Computed values

Within DFT-r2SCAN, Ta5Fe [C2/m, no. 12] is found to have a stiffness matrix element C44 of 65.5 GPa, a stiffness matrix element C55 of 66.9 GPa, a stiffness matrix element C66 of 62.9 GPa, a stiffness matrix element C15 of -4.6 GPa, a stiffness matrix element C25 of 3.6 GPa and a stiffness matrix element C35 of 1.5 GPa.
Ba3In2Se6 [C2/c, no. 15] was studied in r2SCAN+rVV10, where its stiffness matrix element C11 equals 72.9 GPa, its stiffness matrix element C12 equals 17.2 GPa, its stiffness matrix element C13 equals 14.5 GPa, its stiffness matrix element C22 equals 61.3 GPa, its stiffness matrix element C23 equals 23.8 GPa and its stiffness matrix element C33 equals 43.3 GPa.
Within r2SCAN+rVV10, Bi2CuMnSe5 [Cmc2_1, no. 36] is found to have a stiffness matrix element C55 of 12.5 GPa and a stiffness matrix element C66 of 14.5 GPa.
garnet-type Ca3In2Si3O12 was studied in DFT-r2SCAN, where its stiffness matrix element C11 equals 257 GPa, its stiffness matrix element C12 equals 86.1 GPa and its stiffness matrix element C44 equals 62.7 GPa.